{"compound": "Nb2RhPd", "space_group": "P4/mmm, no. 123", "method": "DFT-r2SCAN", "plasma energy [eV]": 6.40, "root-mean-square Fermi velocity [×10⁵ m/s]": 5.35, "λ × ρ_0 [×10⁻¹⁶ Ω m²]": 6.80, "ħω_p,min [eV]": 6.07, "maximum plasma frequency [eV]": 6.56, "ρλ along the most favorable axis [×10⁻¹⁶ Ω m²]": 6.49}
{"compound": "Mn2Co21B6", "space_group": "Fm-3m, no. 225", "method": "DFT-r2SCAN", "total magnetic moment per atom [μB per atom]": 1.25}
{"compound": "Zn2SiO4 (zinc silicate)", "space_group": "I-42m, no. 121", "system": "at 600 K", "method": "DFT-r2SCAN", "third- to second-order force ratio F_3/F_2 in percent at classical thermal displacements": 21, "four-phonon percentage of the total scattering rate of heat-carrying phonons": 17, "percent of lattice heat conduction due to interband phonon tunneling": 3}
{"compound": "Mg3Pd3Zn2", "space_group": "Immm, no. 71", "method": "DFT-r2SCAN", "zz component of the Zn electric-field-gradient tensor in its principal axis system [×10²¹ V/m²]": -2.40, "asymmetry parameter of the electric field gradient at Zn": 0.16, "magnitude of C_Q(Zn) [MHz]": 7.09, "highest zero-field quadrupole resonance frequency of the Zn nuclei [MHz]": 2.12}
{"compound": "Nb2O3 (niobium(III) oxide)", "space_group": "R-3, no. 148", "method": "DFT-r2SCAN", "vibrational free energy F_vib at T = 50 K [meV atom⁻¹]": 67, "vibrational free energy F_vib at T = 100 K [meV atom⁻¹]": 66, "vibrational free energy F_vib at T = 200 K [meV atom⁻¹]": 59, "vibrational free energy F_vib at T = 298 K [meV atom⁻¹]": 44, "vibrational free energy F_vib at T = 600 K [meV atom⁻¹]": -35, "vibrational free energy F_vib at T = 1000 K [meV atom⁻¹]": -197}
{"compound": "Y2Sc3Si4", "space_group": "P21/c, no. 14", "method": "DFT-r2SCAN", "elastic stiffness constant C11 [GPa]": 168, "elastic stiffness constant C12 [GPa]": 61.3, "elastic stiffness constant C13 [GPa]": 53.9, "elastic stiffness constant C22 [GPa]": 170, "elastic stiffness constant C23 [GPa]": 48.3, "elastic stiffness constant C33 [GPa]": 175}
{"compound": "Hf2SeTe3", "space_group": "Pm", "system": "sheet, 3 layers", "method": "HSE06+D3(BJ)", "remark": "doubtful", "calculated lowest direct bandgap [eV]": 0.217}
{"compound": "Mg3MoH6", "space_group": "R-3, no. 148", "method": "r²SCAN shifted to the HSE06 gap", "calculated optical absorption onset relative to E_g [eV]": 0.15, "direct absorption onset at α = 10 μm⁻¹ [eV]": 1.96, "η_max of an ideal 0.5 μm thick solar cell (direct transitions only) [%]": 22.1}
{"compound": "C10H16N2O3S4", "space_group": "C2/c", "method": "r²SCAN+rVV10", "ΔE_hull [meV atom⁻¹]": 243, "E_coh per atom [eV/atom]": 4.32, "density [g/cc]": 1.60}
{"compound": "CaPb2IrO6", "space_group": "P21/c, no. 14", "method": "DFT-r2SCAN", "total magnetic moment per atom [μB per atom]": 0.00}
{"compound": "monazite cerium phosphate", "method": "RPBE", "total magnetic moment per atom [μB per atom]": 0.17}
{"compound": "ZrAu2", "space_group": "I4/mmm, no. 139", "system": "neutral Vac_Zr defect, Zr-rich", "method": "DFT-r2SCAN", "unrelaxed E_form [eV]": 2.18, "change in total magnetic moment [Bohr magnetons]": 2}
{"compound": "Ti3Pd4In", "space_group": "Pmma, no. 51", "method": "DFT-r2SCAN", "Ti 3d orbital occupancy per atom": 2.8, "E_F-referenced center of mass of the occupied Ti 3d partial DOS [eV]": -1.97, "Pd 4d orbital occupancy per atom": 9.2, "E_F-referenced center of mass of the occupied Pd 4d partial DOS [eV]": -3.84, "In 5s orbital occupancy per atom": 1.2, "E_F-referenced center of mass of the occupied In 5s partial DOS [eV]": -6.67}
{"compound": "WRuAl", "space_group": "I4mm, no. 107", "method": "TM", "average DOS within approximately ±0.2 eV of the Fermi level [states/eV per atom]": 0.459, "Fermi velocity averaged over the Fermi surface [10⁵ m/s]": 4.764, "free-carrier plasma energy averaged over all directions [eV]": 4.683, "ħω_p,ab [eV]": 4.569, "free-carrier plasma energy in the c direction [eV]": 4.904, "direction-averaged resistivity scaling figure of merit (ρ_0λ) [10⁻¹⁶ Ω m²]": 12.08}
{"compound": "BaMo(AsO4)2", "space_group": "P-3", "method": "r²SCAN+U", "in-plane (ab) electron effective mass [m_0]": 34}
{"compound": "Al18.9Si11.3Y7.5O62.3 glass", "method": "r²SCAN+rVV10", "remark": "a learned potential made the glass", "specific heat capacity in the harmonic approximation at 100 K [J/g·K]": 0.229, "specific heat capacity in the harmonic approximation at 150 K [J/g·K]": 0.367, "specific heat capacity in the harmonic approximation at 200 K [J/g·K]": 0.482, "specific heat capacity in the harmonic approximation at 250 K [J/g·K]": 0.576, "specific heat capacity in the harmonic approximation at room temperature [J/g·K]": 0.652, "specific heat capacity in the harmonic approximation at 400 K [J/g·K]": 0.759}
{"compound": "Ca3BiP", "space_group": "P2/m, no. 10", "method": "r²SCAN+rVV10", "electronic density of states at the Fermi level N(E_F) [per eV per atom]": 0.014}
{"compound": "Li2SeBr6", "space_group": "P-31m, no. 162", "method": "r²SCAN+rVV10", "NN Se–Br separation [angstrom]": 2.59, "NN Li–Br separation [angstrom]": 2.69}
{"compound": "Ag3PbF7", "space_group": "Cm, no. 8", "method": "DFT-r2SCAN", "F 2p orbital occupancy per atom": 5.6, "band center ε_2p − E_VBM of occupied F states [eV]": -3.90}
{"compound": "KNaPrTaO5", "space_group": "P4/nmm, no. 129", "method": "DFT-r2SCAN", "ratio of bulk modulus to shear modulus": 2.05, "v_l [km s⁻¹]": 4.92, "shear wave velocity [km s⁻¹]": 2.67, "average acoustic velocity [km s⁻¹]": 2.98, "Debye temp. [K]": 358, "κ_L,min [W/m-K]": 0.93}
{"compound": "Tl2GaCrO6", "space_group": "C2/m, no. 12", "method": "DFT-HSE06", "calculated minimum direct energy gap [eV]": 1.59}
{"compound": "Er5Tl3", "space_group": "I4/mcm, no. 140", "method": "DFT-r2SCAN", "remark": "4f levels left out", "calculated SOC-corrected band gap [eV]": 0.00}
{"compound": "CaMg2Pd", "space_group": "Cmcm, no. 63", "method": "the RPA on formation and cohesion (on r²SCAN's orbitals)", "RPA cohesive energy [eV/atom]": 2.43, "random-phase-approximation (RPA) formation energy [eV/atom]": -0.46}
{"compound": "SrRu2O6", "space_group": "P63/mcm, no. 193", "method": "DFT-r2SCAN", "VB1–VB2 splitting in the spin channel of the VBM [eV]": 0.00}